TlTe [I4/mcm] (element: Te) was studied in r2SCAN meta-GGA, where its avg. screening shift (Te 3d5/2) equals 0.20 eV.